r2SCAN with HSE06 band edges predicts that Li(Sr) in orthorhombic SrMgSi (Pnma) (defect formation energy minimized over growth conditions) has a formation energy (charge 0, Fermi level at VBM) of 0.75 eV and a formation energy (charge -1, Fermi level at VBM) of 0.76 eV.
r2SCAN with HSE06 band edges gives Liᵢ in monoclinic Cd₂P₆O₁₇ (P2₁/c) (defect formation energy minimized over growth conditions) (remark: further charges may be stable; By its imaginary polar vibration the perfect crystal would distort at 0 K, and these numbers are for the undistorted form) a formation energy (charge +1, Fermi level at VBM) of -2.69 eV.
r2SCAN with HSE06 band edges gives Si(Al) in hexagonal ScAl₃C₃ (P6₃/mmc) (position 2c, fractional coordinates 1/3, 2/3, 0.25, growth conditions minimizing the defect's E_f) (remark: further charges may be stable) a formation energy (charge +1, Fermi level at VBM) of -0.56 eV and a formation energy (charge 0, Fermi level at VBM) of 0.18 eV.
r2SCAN with HSE06 band edges predicts that Cr(Ca) in tetragonal Sr₄CaO₅ (I4/m) (defect formation energy minimized over growth conditions) (remark: further charges may be stable) has a formation energy (charge +4, Fermi level at VBM) of -5.06 eV, a formation energy (charge +3, Fermi level at VBM) of -4.61 eV, a formation energy (charge +2, Fermi level at VBM) of -3.48 eV, a formation energy (charge +1, Fermi level at VBM) of -1.76 eV and a formation energy (charge 0, Fermi level at VBM) of 1.43 eV.
r2SCAN with HSE06 band edges predicts that Cl vacancy in CdSbS2Cl (Pnma) (in the growth that favours it most) (remark: further charges may be stable) has a formation energy (charge +1, Fermi level at VBM) of -0.66 eV and a formation energy (charge -1, Fermi level at VBM) of 2.93 eV.
r2SCAN+rVV10 with HSE06 band edges gives Fe(Ge) in monoclinic Ba₂GeTe₂Se₂ (P2₁/m) (defect formation energy minimized over growth conditions) a formation energy (charge +1, Fermi level at VBM) of 0.50 eV, a formation energy (charge 0, Fermi level at VBM) of 0.38 eV, a formation energy (charge -1, Fermi level at VBM) of 0.94 eV and a formation energy (charge -4, Fermi level at VBM) of 6.00 eV.
r2SCAN with HSE06 band edges gives V(Ba) in tetragonal Ba₃SiO₅ (I4/mcm) (8h site at (0.18, 0.68, 0), under the most favorable growth conditions for the defect) (remark: further charges may be stable) a formation energy (charge -1, Fermi level at VBM) of 3.08 eV and a formation energy (charge -2, Fermi level at VBM) of 4.28 eV.
r2SCAN+rVV10 with HSE06 band edges predicts that Li(Zn) in rhombohedral Zn₂TeSe (R3m) (lattice site 3a (0 0 0.49), growth environment most favourable for its incorporation) has a formation energy (charge 0, Fermi level at VBM) of 0.56 eV and a formation energy (charge -1, Fermi level at VBM) of 0.63 eV.
r2SCAN+rVV10 with HSE06 band edges predicts that Al(Sb) in rhombohedral Sb₂Te₃ (defect formation energy minimized over growth conditions) (remark: further charges may be stable) has a formation energy (charge 0, Fermi level at VBM) of 0.25 eV.
r2SCAN+rVV10 with HSE06 band edges gives V(Te) in tetragonal BaPdTe (I4₁md) (defect formation energy minimized over growth conditions) a formation energy (charge +2, Fermi level at VBM) of 2.52 eV, a formation energy (charge +1, Fermi level at VBM) of 2.27 eV and a formation energy (charge 0, Fermi level at VBM) of 1.58 eV.
r2SCAN with HSE06 band edges gives Mg(Ga) in trigonal Ag₂GaAlO₄ (P3̄m1) (chemical potential limit: equilibrium with host decomposition phases) (remark: further charges may be stable) a formation energy (charge -1, Fermi level at VBM) of 2.04 eV.
r2SCAN+rVV10 with HSE06 band edges gives Seᵢ in orthorhombic KCu₂NbSe₄ (Ama2) (defect formation energy minimized over growth conditions) a formation energy (charge +2, Fermi level at VBM) of 0.99 eV, a formation energy (charge +1, Fermi level at VBM) of 0.77 eV, a formation energy (charge 0, Fermi level at VBM) of 0.36 eV, a formation energy (charge -1, Fermi level at VBM) of 2.19 eV and a formation energy (charge -2, Fermi level at VBM) of 4.37 eV.
r2SCAN+rVV10 with HSE06 band edges gives V(As) in orthorhombic Rb₂Mg₅As₄ (Cmcm) (8f site at (0, 0.27, 0.1), most favorable growth conditions for the defect) a formation energy (charge +3, Fermi level at VBM) of 0.00 eV, a formation energy (charge +2, Fermi level at VBM) of -0.09 eV, a formation energy (charge +1, Fermi level at VBM) of 0.32 eV, a formation energy (charge 0, Fermi level at VBM) of 2.07 eV, a formation energy (charge -1, Fermi level at VBM) of 4.39 eV and a formation energy (charge -2, Fermi level at VBM) of 7.01 eV.
r2SCAN with HSE06 band edges gives N(C) in trigonal SiC (P3m1) (lattice site 1a (0 0 0.55), growth environment most favourable for its incorporation) a formation energy (charge +1, Fermi level at VBM) of -1.32 eV and a formation energy (charge 0, Fermi level at VBM) of 1.27 eV.
r2SCAN with HSE06 band edges gives Mg on La's site in Ba2LaSbO6 (R-3) (in the growth that favours it most) a formation energy (charge 0, Fermi level at VBM) of 1.44 eV and a formation energy (charge -1, Fermi level at VBM) of 2.50 eV.
r2SCAN with HSE06 band edges predicts that K on the Zn site in K3Zn2F7 (#139) (at the allowed chemical potentials that minimize its formation energy) (remark: further charges may be stable) has a formation energy (charge 0, Fermi level at VBM) of 2.03 eV and a formation energy (charge -1, Fermi level at VBM) of 3.80 eV.